At the PBEsol level, K₂CuSb (#63) shows a unit cell volume (16 atoms) of 504.2 Å³ and a volume per atom of 31.51 Å³. According to LDA, WMoS₃Se (#8) has a unit cell volume of 212.6 Å³, a number of atoms in the cell of 12 and a volume per atom of 17.72 Å³.